DFT results

r²SCAN+rVV10 predicts that CaHfSb [P4/nmm] has a wavelength of the reflectance dip of 540 nm and a minimum reflectance of the dip of 30 %.

DFT-r2SCAN predicts that TaNi [P4/mmm] has a DOS within ~0.2 eV of EF of 0.917 states/eV per atom and a ⟨vF⟩ of 4.555 10⁵ m/s.

DFT-r2SCAN predicts that PtCu₅Au₂ [I4/mmm] has a theoretical band gap in the presence of spin-orbit coupling of 0.00 eV.

r²SCAN + SOC predicts that NdTeCl [P4/nmm] (remark: The undoped crystal's own electrons and holes change the coefficient by 10 μV/K or more up to 10¹⁸ per cm³ at 600 K and up to 10¹⁹ at 900 K, and the second set's often at heavier doping and lower temperature too. Those values hang on the gap, and on giving electrons and holes the same relaxation time. r2SCAN usually makes a gap too narrow. In the DFT code and without spin-orbit coupling, HSE06 gives these bands a gap of 1.00 eV) has a ratio of electrical conductivity to relaxation time at 300 K without doping of 0.00027 ×10¹⁸ per Ω m s, a ratio of electrical conductivity to relaxation time at 600 K without doping of 0.050 ×10¹⁸ per Ω m s and a ratio of electrical conductivity to relaxation time at 900 K without doping of 0.36 ×10¹⁸ per Ω m s.

r²SCAN with HSE06 band edges predicts that a vacancy on the lithium sublattice in LiPrO₂ [P2₁/c] (remark: further charges may be stable; 4f levels left out) has a (0/−) acceptor level above the valence band of 0.77 eV and a (0/−) acceptor level below the conduction band of 4.19 eV.

DFT-HSE06 gives PbHgMnCl6 [P-31c] a largest unsigned sphere-projected magnetic moment among manganese sites of 4.50 μB.

DFT-HSE06 predicts that Mg₄ZnSiAl₄ [Pmmm] (1 + 1 superlattice) (remark: doubtful) has a DOS within ~0.4 eV of EF of 0.314 states/eV per atom.

r²SCAN+rVV10 gives HfSn₂S₆ [R3̄] (at 1 GPa) a theoretical minimum direct band gap of 1.299 eV.

r²SCAN+U predicts that perovskite FeTiO₃ [Pnma] has a C11 of 366 GPa, a C12 of 132 GPa, a C13 of 170 GPa, a C22 of 379 GPa, a C23 of 126 GPa and a C33 of 343 GPa.

PET-MAD-S 1.6 (machine-learned potential) gives CuNb₂Sb₃ [P4̄m2] (remark: without LO-TO splitting) a highest optical phonon frequency at Γ of 212 cm^-1.

r²SCAN with HSE06 band edges gives the CuS₂/GaN(0001̄) metal-semiconductor junction (remark: this method failed its lab check) an electron barrier height of 1.04 eV and a hole barrier height of 2.11 eV.

r²SCAN with HSE06 band edges gives an oxygen dopant on a phosphorus site in Ca₂CuZn₂P₃ [P6₃/mmc] (site 4f at 1/3 2/3 0.07, in the growth that favours it most) (remark: further charges may be stable) a defect formation energy at the valence band maximum (q = +1) of 2.53 eV and a defect formation energy at the valence band maximum (q = -1) of 2.71 eV.

PBEsol+DMFT predicts that a (0001) film of Fe2Co3 (about 10 Å thick ({111} on the underlying cubic axes)) (remark: not the ground state) has a theoretical E_gap of 0.00 eV.

DFT-HSE06 gives a vacancy on the oxygen sublattice in Y₂OS₂ [P2₁/c] (remark: further charges may be stable) a (2+/+) double donor level above the valence band of 1.81 eV, a (2+/+) double donor level below the conduction band of 1.77 eV, a (+/0) donor level above the valence band of 2.60 eV and a (+/0) donor level below the conduction band of 0.98 eV.

DFT-r2SCAN gives Sr₄Rh₃O₁₀ [I4/mmm] a Curie point temperature of 315 K, a magnetic transition temperature from mean-field theory (MFT) of 649 K, a Curie–Weiss θ of 618 K and a magnon energy bandwidth of 662 meV.

r²SCAN+rVV10 predicts that bcc W(100) grown on tetragonal AgYTe₂(001) (remark: this method failed a lab check: work of separation) has an ideal work of separation of 2.39 J/m2.

DFT-r2SCAN gives V₅As₃ [P6₃/mcm] a ΔHf of -0.49 eV per atom.

r²SCAN+rVV10 predicts that Ba₈As₅Te [I4̄] has a ΔHf of -1.47 eV per atom.

r²SCAN+rVV10 predicts that Ag₃Sn₄Te₈ [C2/m] has an Ag 4d electron count per atom (filled states) of 9.8, an occupied Ag 4d band center relative to the Fermi level of -4.29 eV, a Sn 5s electron count per atom (filled states) of 1.6, an occupied Sn 5s band center relative to the Fermi level of -6.94 eV, a Sn 5p electron count per atom (filled states) of 2.2 and a Te 5s electron count per atom (filled states) of 1.8.

HSE06 + SOC predicts that holes in LuBi3O6 [R-3] has a thermopower at 300 K for a doping level of 1e+18 cm⁻³ of 648 uV/K, a thermopower at 300 K for a doping level of 1e+19 cm⁻³ of 451 uV/K, a thermopower at 300 K for a doping level of 1e+20 cm⁻³ of 262 uV/K and a thermopower at 300 K for a doping level of 1e+21 cm⁻³ of 93 uV/K.

DFT-r2SCAN gives Na4ScSbO6 [C2] a square root of the per-axis mean-square displacement (MSD) of Na at 298 K of 0.102 Å, a square root of the per-axis mean-square displacement (MSD) of Sc at 298 K of 0.067 Å, a square root of the per-axis mean-square displacement (MSD) of Sb at 298 K of 0.058 Å and a square root of the per-axis mean-square displacement (MSD) of O at 298 K of 0.075 Å.

DFT-r2SCAN predicts that Hf₂ZrPt₂ [P4/mbm] has a Hf-5d N(EF) per eV per Hf atom of 0.75, a Zr-4d N(EF) per eV per Zr atom of 1.61 and a Pt-5d N(EF) per eV per Pt atom of 0.22.

DFT-HSE06 gives a sulfur-on-bismuth antisite defect in BiScS₃ [P2₁/m] a (+/−) transition level above the valence band of 0.73 eV and a (+/−) transition level below the conduction band of 1.08 eV.

r²SCAN with HSE06 band edges predicts that interstitial O in Ca2GeO4 [Pnma] (in the growth that favours it most) has a defect formation energy at the valence band maximum (q = +2) of 0.92 eV, a defect formation energy at the valence band maximum (q = +1) of 0.95 eV, a defect formation energy at the valence band maximum (q = 0) of 2.16 eV, a defect formation energy at the valence band maximum (q = -1) of 5.07 eV and a defect formation energy at the valence band maximum (q = -2) of 8.29 eV.

MEAM (force field) gives Mn₂FeNi [Pmm2] a volume per atom of 11.9 Å³/atom.

DFT-r2SCAN predicts that Hg₂F₅ [P1̄] has an energy separation to the next valence band of the same spin of 0.01 eV.

r²SCAN + SOC gives n-type carriers in NbAs₂ [C2/m] (remark: The undoped crystal's own electrons and holes change the coefficient by 10 μV/K or more up to 10²⁰ per cm³ at 300 K, up to 10²⁰ at 600 K and up to 10²⁰ at 900 K, and the second set's often at heavier doping and lower temperature too. Those values, of which some even have their sign reversed, hang on the overlap, and on giving electrons and holes the same relaxation time. r2SCAN can close a real gap. HSE06 gives these bands no gap) a thermopower at 900 K for a doping level of 1e+18 cm⁻³ of -20 uV/K, a thermopower at 900 K for a doping level of 1e+19 cm⁻³ of -21 uV/K, a thermopower at 900 K for a doping level of 1e+20 cm⁻³ of -36 uV/K and a thermopower at 900 K for a doping level of 1e+21 cm⁻³ of -68 uV/K.

r²SCAN + SOC predicts that electrons in KCaF3 [Pnma] has a thermopower at 900 K for a doping level of 1e+18 cm⁻³ of -563 uV/K, a thermopower at 900 K for a doping level of 1e+19 cm⁻³ of -366 uV/K and a thermopower at 900 K for a doping level of 1e+20 cm⁻³ of -179 uV/K.

DFT-r2SCAN predicts that HfZr₂NiRh₂Al₃ [Amm2] has a closest Ni–Al contact distance of 2.44 Å, a closest Rh–Al contact distance of 2.71 Å, a closest Hf–Rh contact distance of 2.74 Å and a closest Zr–Rh contact distance of 2.76 Å.

DFT-r2SCAN gives Zr₂Cu₃Ga [Fmmm] a crystallographic density Dx of 7.760 g/cc.

r²SCAN+rVV10 gives Rb₂AsH [Cmcm] a H 1s electron count per atom (filled states) of 1.1 and an occupied H 1s band center relative to the valence band maximum of -5.92 eV.

r²SCAN+U gives Fr₂MnF₆ [Fm3̄m] an electric field gradient (EFG) Vzz at francium nuclei of 0.00 ×10²¹ V/m², an electric field gradient (EFG) Vzz at manganese nuclei of 0.00 ×10²¹ V/m², an electric field gradient (EFG) Vzz at fluorine nuclei of 13.0 ×10²¹ V/m² and a ηQ(F) of 0.00.